Computed values

Hg4BeSe5 [I-4] by r2SCAN + SOC (remark: The undoped crystal's own electrons and holes change the coefficient by 10 μV/K or more up to 10¹⁹ per cm³ at 300 K, up to 10¹⁹ at 600 K and up to 10²⁰ at 900 K, and the second set's often at heavier doping and lower temperature too. Those values, of which some even have their sign reversed, hang on the gap, and on giving electrons and holes the same relaxation time. r2SCAN usually makes a gap too narrow. HSE06 gives these bands a gap of 0.50 eV) -> ratio of a-axis electrical conductivity to relaxation time at 300 K without doping 0.22 ×10¹⁸ per Ω m s, ratio of a-axis electrical conductivity to relaxation time at 600 K without doping 0.86 ×10¹⁸ per Ω m s, ratio of a-axis electrical conductivity to relaxation time at 900 K without doping 1.9 ×10¹⁸ per Ω m s, intrinsic σ/τ along c at 300 K 0.20 ×10¹⁸ per Ω m s, intrinsic σ/τ along c at 600 K 0.82 ×10¹⁸ per Ω m s, intrinsic σ/τ along c at 900 K 1.8 ×10¹⁸ per Ω m s
As1 Ba1 Ni2 P1 [I4mm, no. 107] by r²SCAN -> Fermi-level DOS projected onto Ba 5d orbitals (per eV per Ba atom) 0.53, Fermi-level DOS projected onto Ni 3d orbitals (per eV per Ni atom) 0.78, Fermi-level DOS projected onto As 4s orbitals (per eV per As atom) 0.035, Fermi-level DOS projected onto As 4p orbitals (per eV per As atom) 0.55, Fermi-level DOS projected onto P 3p orbitals (per eV per P atom) 0.54
RbFeCl₃·2H₂O [Pcca, no. 54] by r2SCAN+U (remark: elastically unstable) -> stiffness matrix element C44 -0.5 GPa, stiffness matrix element C55 10.1 GPa, stiffness matrix element C66 0.6 GPa
Hf3 N6 Sc1 Zr2 [C2/m, no. 12] by r²SCAN -> Drude plasma energy ħΩ_p 5.84 eV, v_F,rms 7.32 ×10⁵ m/s, electrical resistivity times electron MFP 11.4 ×10⁻¹⁶ Ω m², minimum unscreened plasma frequency 4.80 eV, maximum plasma frequency 6.61 eV, ρλ product along the best axis 9.48 ×10⁻¹⁶ Ω m²
Ca4 Mn2 O7 (001) surface [Cmce, no. 64], outermost layer O, subsurface Ca₂MnO₂ by r2SCAN+U -> outward relaxation of surface O atoms relative to the slab center 0.00 Å
C2 In1 Sc4 Si1 [P6̄m2, no. 187] by r²SCAN -> net spin moment 0.00 μB/atom
carbon oxysulfide (134̄1) surface [R3m, no. 160] by r2SCAN+rVV10 -> E_surf 0.11 J/m^2
copper indium disulfide (010) surface [Pna2₁, no. 33], t_film = 7.7 Å by HISS -> theoretical E_g^dir 2.421 eV [measured: bulk CuInS2 (I-42d): band gap = 1.56 eV]
CuGaCr4S8 [F-43m] by r²SCAN -> average Bader volume of Cu 14.0 Å3, average Bader volume of Ga 12.7 Å3, average Bader volume of Cr 9.6 Å3, average Bader volume of S 22.6 Å3
Pm-3n V3Ge(111) on Fm-3m Cu(111) by r2SCAN+rVV10 -> work of interfacial separation 3.43 J/m^2, shortest interatomic distance across the interface 2.47 Å, contact potential V_c -1.00 eV
P63/mmc NiSb(0001) on F-43m GaAs(110), fit 4 by r2SCAN+rVV10 with HSE06 band edges (remark: this method failed a lab check: a barrier's change between two metals on one substrate) -> electron injection barrier 0.840 eV, hole injection barrier 0.466 eV
Ca6 Cu1 In5 [Cmmm, no. 65] by r²SCAN -> ε_1 at 633 nm -6.9, imaginary part of the dielectric constant at a wavelength of 633 nm 12
Pd3 Ru1 Si8 [Pm3̄m, no. 221] by HSE -> frequency of the lowest Γ-point optical mode (negative values denote imaginary frequencies) 102.0 cm⁻¹
LaFeN3 [P-1] by r²SCAN -> stiffness matrix element C11 255 GPa, stiffness matrix element C12 60.8 GPa, stiffness matrix element C13 109 GPa, stiffness matrix element C22 171 GPa, stiffness matrix element C23 69.4 GPa, stiffness matrix element C33 223 GPa
Ba2Cu3O4Br2 [I4/mmm] by r2SCAN+U -> O magnetic moment 0.08 Bohr magnetons
Ba3 Mo1 O9 Sc2 [P3̄m1, no. 164] by r²SCAN -> formation energy relative to the convex hull 0.0 meV atom⁻¹, E_coh per atom 6.27 eV/atom, ρ_calc 5.88 g/cm^3
ordered MgSe₀.₅S₀.₅ [P3m1, no. 156] by r²SCAN -> highest lattice vibrational frequency 396 cm⁻¹, maximum longitudinal phonon frequency at the Gamma point 396 cm⁻¹, mean phonon frequency 218 cm⁻¹, Debye temperature from the mean lattice vibrational frequency 419 K, maximum phonon gap 24 cm⁻¹, zero-point energy (ZPE) 40.6 meV atom⁻¹
Y2Si(PO4)2(P2O7) [P21212], holes by HSE06 + SOC -> Seebeck coefficient at 300 K and a carrier concentration of 1e+18 cm⁻³ 668 μV/K, Seebeck coefficient at 300 K and a carrier concentration of 1e+19 cm⁻³ 470 μV/K, Seebeck coefficient at 300 K and a carrier concentration of 1e+20 cm⁻³ 272 μV/K, Seebeck coefficient at 300 K and a carrier concentration of 1e+21 cm⁻³ 89 μV/K
Ba1 Li2 Mn1 O8 V2 [P3̄, no. 147] by r2SCAN+U -> m_h* (ab plane) 12 m_e, hole effective mass along the c axis 18 m_e
As4 Ge1 Hg2 Si1 (110) surface [I4̄, no. 82], outermost layer half a plane of As, subsurface HgGe and, on the other side, outermost layer half a plane of As, subsurface As and HgSi by r2SCAN+rVV10 -> mean E_surf 0.79 J/m^2, mean direction-averaged surface stress (tensile positive) 0.7 N/m
Lu2 Nb1 O8 V1 [I4̄, no. 82] by PET-OMAD-S (machine-learned potential) -> highest Γ-point phonon frequency of the simulation cell 771.4 cm⁻¹
ordered Cd₀.₆Hg₀.₄Te [Cm, no. 8], neutral Te antisite on the Hg site (Te_{Hg}) (site 2 of 2), supercell of 30 atoms by HSE -> theoretical largest energy gap near the Fermi level 1.027 eV, theoretical HOMO-LUMO energy gap ΔE_HL 1.027 eV
B1 Ba3 N3 [P4/mmm, no. 123] by r2SCAN + SOC (remark: The undoped crystal's own electrons and holes change the coefficient by 10 μV/K or more up to 10¹⁸ per cm³ at 600 K and up to 10¹⁹ at 900 K, and the second set's often at heavier doping and lower temperature too. Those values hang on the gap, and on giving electrons and holes the same relaxation time. r2SCAN usually makes a gap too narrow. HSE06 gives these bands a gap of 1.31 eV) -> undoped Seebeck coefficient at 600 K in the density-of-states scattering model -619 μV/K, undoped Seebeck coefficient at 900 K in the density-of-states scattering model -433 μV/K
K3Bi2ScTe6 [C2/m] by r2SCAN+rVV10 -> theoretical energy gap 1.91 eV
C1 Cr1 In1 V1 [P3̄m1, no. 164] by r²SCAN -> Fermi-level DOS projected onto V 3d orbitals (per eV per V atom) 0.80, Fermi-level DOS projected onto Cr 3d orbitals (per eV per Cr atom) 0.18, Fermi-level DOS projected onto In 5s orbitals (per eV per In atom) 0.007, Fermi-level DOS projected onto In 5p orbitals (per eV per In atom) 0.10, Fermi-level DOS projected onto C 2p orbitals (per eV per C atom) 0.015
LiPaSb2S6 [R3] by r2SCAN+rVV10 -> m_e* in the ab plane 21 m_e, effective mass of electrons along the crystallographic c axis 25 m_e
Ag3 In3 Ti2 Zn3 Zr1 [Cmm2, no. 35] by HSE -> average DOS within approximately ±0.4 eV of the Fermi level 0.404 states/eV per atom, energy relative to the composition-weighted average of TiAgZnIn and ZrAgZnIn in their P4mm forms 2.904 meV atom⁻¹
zinc-blende BP [F-43m] by r2SCAN + SOC -> Seebeck coefficient at zero doping and T = 900 K -38 μV/K
O8 Sn3 Ti1 [Immm, no. 71], Nb dopant on a Ti site (Nb_{Ti}) by HSE (remark: further charges may be stable) -> FWHM at 300 K of the luminescence from hole capture by a centre of charge 0 0.62 eV
C₁₄H₂₈Cu₂O₂₀ [P1̄, no. 2] by r2SCAN+rVV10 -> stiffness matrix element C24 -3.6 GPa, stiffness matrix element C25 2.9 GPa, stiffness matrix element C26 5.1 GPa, stiffness matrix element C34 -7.4 GPa, stiffness matrix element C35 6.5 GPa, stiffness matrix element C36 -1.9 GPa
Ag2 Ga1 Sb1 Te4 (111) surface [Fmm2, no. 42], outermost layer Ag, subsurface Te and, on the other side, outermost layer Te, subsurface Sb by r2SCAN+rVV10 -> mean E_surf 0.41 J/m^2, mean direction-averaged surface stress (tensile positive) 0.3 N/m
Al2 La1 Zn2 (001) surface [I4/mmm, no. 139], outermost layer half a plane of La, subsurface Zn by r²SCAN -> directionally averaged tensile surface stress 0.8 N/m